Simulation summary

[r2SCAN, from the Fermi surface] Zn₂Ca₄Te₃ [P-3m1]: mean plasma frequency in r2SCAN = 2.23 eV